formula & symmetry & theory & volume [Å³/atom] \\
\hline
tetragonal Rb$_{2}$TeBr$_{4}$ & I4/mmm, tetragonal & DFT (r2SCAN) & 39.6 \\